[DFT-r2SCAN] zircon-type YVO4, for T = 300 K: median mean free path of heat carriers = 24 nm, median heat-carrier speed = 3.4 km s⁻¹, median lifetime of heat-carrying phonons = 6.5 ps
[r2SCAN+U] AlCrF6 (space group R-3), at 300 K: median mean free path of heat carriers = 29 nm, median heat-carrier speed = 3.6 km s⁻¹, median lifetime of heat-carrying phonons = 6.9 ps
[DFT-r2SCAN] zinc-blende BeO, for T = 600 K: median mean free path of heat carriers = 34 nm, median heat-carrier speed = 6.9 km s⁻¹, median lifetime of heat-carrying phonons = 4.6 ps
[DFT-r2SCAN] rhombohedral Mg4GeSi (space group No. 166), for T = 300 K: median mean free path of heat carriers = 24 nm, median heat-carrier speed = 3.3 km s⁻¹, median lifetime of heat-carrying phonons = 7.0 ps
[DFT-r2SCAN] CuIn5S8 (space group F-43m), at 300 K: median mean free path of heat carriers = 68 nm, median heat-carrier speed = 2.2 km s⁻¹, median lifetime of heat-carrying phonons = 24 ps
[r2SCAN+U] cubic Co2Pd2O7 (space group No. 227), for T = 600 K: median mean free path of heat carriers = 12 nm, median heat-carrier speed = 3.7 km s⁻¹, median lifetime of heat-carrying phonons = 2.9 ps
[r2SCAN+rVV10] orthorhombic Rb2CuVS4 (space group No. 70), for T = 300 K: median mean free path of heat carriers = 8.9 nm, median heat-carrier speed = 1.9 km s⁻¹, median lifetime of heat-carrying phonons = 5.0 ps
[r2SCAN+rVV10] MnInGaS4 (space group R3m), at 300 K: median mean free path of heat carriers = 34 nm, median heat-carrier speed = 2.1 km s⁻¹, median lifetime of heat-carrying phonons = 15 ps
[r2SCAN+U] rhombohedral Zn2FeSbO6 (space group No. 146), for T = 300 K: median mean free path of heat carriers = 46 nm, median heat-carrier speed = 3.3 km s⁻¹, median lifetime of heat-carrying phonons = 12 ps
[DFT-r2SCAN] monoclinic Ca2GaVO6 (space group No. 14), for T = 300 K: median mean free path of heat carriers = 12 nm, median heat-carrier speed = 3.7 km s⁻¹, median lifetime of heat-carrying phonons = 3.1 ps
[DFT-r2SCAN] GaAs, for T = 300 K: median mean free path of heat carriers = 180 nm, median heat-carrier speed = 2.7 km s⁻¹, median lifetime of heat-carrying phonons = 66 ps
[r2SCAN+rVV10] rhombohedral Sn3TeSe8 (space group No. 166), for T = 600 K: median mean free path of heat carriers = 22 nm, median heat-carrier speed = 2.0 km s⁻¹, median lifetime of heat-carrying phonons = 9.5 ps
[r2SCAN+rVV10] monoclinic CaBi2O4 (space group No. 12), for T = 300 K: median mean free path of heat carriers = 15 nm, median heat-carrier speed = 2.2 km s⁻¹, median lifetime of heat-carrying phonons = 8.1 ps
[DFT-r2SCAN] Li5ReO6 (space group C2/m), at 300 K: median mean free path of heat carriers = 17 nm, median heat-carrier speed = 3.4 km s⁻¹, median lifetime of heat-carrying phonons = 4.7 ps
[DFT-r2SCAN] triclinic Y3AuO6 (space group No. 2), for T = 300 K: median mean free path of heat carriers = 86 nm, median heat-carrier speed = 3.1 km s⁻¹, median lifetime of heat-carrying phonons = 24 ps
[DFT-r2SCAN] LaPaN2Te (space group I4mm), at 600 K: median mean free path of heat carriers = 6.3 nm, median heat-carrier speed = 2.4 km s⁻¹, median lifetime of heat-carrying phonons = 3.5 ps
[r2SCAN+rVV10] orthorhombic La2S3 (space group No. 62), for T = 600 K: median mean free path of heat carriers = 10 nm, median heat-carrier speed = 2.4 km s⁻¹, median lifetime of heat-carrying phonons = 4.1 ps
[DFT-r2SCAN] tetragonal Ag6SiO4(SeO4) (space group No. 141), for T = 300 K: median mean free path of heat carriers = 11 nm, median heat-carrier speed = 1.7 km s⁻¹, median lifetime of heat-carrying phonons = 5.4 ps
[r2SCAN+U] orthorhombic VO2 (space group No. 62), for T = 600 K: median mean free path of heat carriers = 8.4 nm, median heat-carrier speed = 3.2 km s⁻¹, median lifetime of heat-carrying phonons = 2.4 ps
[DFT-r2SCAN] orthorhombic BaIn2O4 (space group No. 62), for T = 300 K: median mean free path of heat carriers = 35 nm, median heat-carrier speed = 2.7 km s⁻¹, median lifetime of heat-carrying phonons = 12 ps
[r2SCAN+rVV10] rhombohedral GaSiSe (space group No. 166), for T = 300 K: median mean free path of heat carriers = 190 nm, median heat-carrier speed = 2.5 km s⁻¹, median lifetime of heat-carrying phonons = 70 ps
[DFT-r2SCAN] LiScF4 (space group I41/a), at 300 K: median mean free path of heat carriers = 11 nm, median heat-carrier speed = 3.2 km s⁻¹, median lifetime of heat-carrying phonons = 3.3 ps
[r2SCAN+U] tetragonal Ba5Y8Mn4O21 (space group No. 87), for T = 600 K: median mean free path of heat carriers = 18 nm, median heat-carrier speed = 2.8 km s⁻¹, median lifetime of heat-carrying phonons = 4.7 ps
[DFT-r2SCAN] tetragonal AgMg2AlS4 (space group No. 121), for T = 600 K: median mean free path of heat carriers = 6.2 nm, median heat-carrier speed = 2.3 km s⁻¹, median lifetime of heat-carrying phonons = 3.5 ps